Calculated properties

According to optB86b-vdW, Tl2SrTe2 in R-3m has a net magnetic moment of 0.00 μB per formula unit.
According to r2SCAN+U, monoclinic praseodymium copper iron oxide Pr2CuFeO6 in P21/c (remark: 4f moments left out) has a total magnetic moment per formula unit of 3.0 μB.
At the r²SCAN level, cubic iron cobalt aluminum germanide FeCoAlGe in F-43m shows a magnetic moment of 0.00 μB/formula unit.
At the r²SCAN level, tetragonal thallium(I) orthovanadate in P41 shows a M_tot per f.u. of 0.00 μ_B.
According to HSE06+D3, delta-gallium selenide in P63mc has a total spin moment of 0.00 μB/formula unit.
According to r²SCAN, tetragonal niobium molybdenum boride Nb2MoB2 in P4/mbm has a net moment of 0.00 μB/formula unit.
According to PBEsol+SOC, trigonal intermetallic Ag3PrBi2 in P-3m1 (remark: another spin order may be lower) has a net moment per formula unit of 2.10 μB.
At the GGA-PBE level, monoclinic barium zinc arsenide Ba3Zn2As4 in C2/m shows a magnetic moment of 0.00 μB/formula unit.
According to r²SCAN, NbMo3Co4Si4 in Pm (remark: the magnetic order is undecided) has a magnetic moment of 2.48 μB per formula unit.
At the r2SCAN+U level, orthorhombic magnesium molybdenum oxide MgMo2O5 in Cmcm shows a total spin moment per formula unit of 0.00 μB.
At the HSE level, rhombohedral zinc beryllium oxide ZnBe6O7 in R3 shows a magnetic moment of 0.00 μB per formula unit.
At the r2SCAN+U level, orthorhombic iron phosphate in Pna21 shows a magnetic moment per formula unit of 0.00 μB.